DFT-r2SCAN run on monoclinic LiRuO2 [C2/m] finished: magnetic moment = 0.00 μB per formula unit
DFT-PBE run on rhombohedral Ba3Y4O9 [R3] finished: total spin moment = 0.00 μB per formula unit
DFT-r2SCAN run on TiMo(PO4)3 [R-3] (remark: the magnetic order is undecided) finished: total magnetic moment = 1.00 μB per formula unit
PBEsol+SOC run on hexagonal Mn3N [P6_322] (remark: not the ground state) finished: magnetic moment = 2.53 μB per formula unit